DFT results

orthorhombic Sr2CdP2 (space group Cmc21) by DFT (r2SCAN) => electronic permittivity by r2SCAN 8.02